We ran HSE06 on the (010) surface of Ag2GaS3 in Cc (6.0 Å film) and found that its calculated band-gap energy is 0.00 eV.